{"formula": "As2 In6 P3 Sb1", "sg": "Cm, no. 8", "xc": "TASK", "mean electron effective mass [m_e]": 0.07}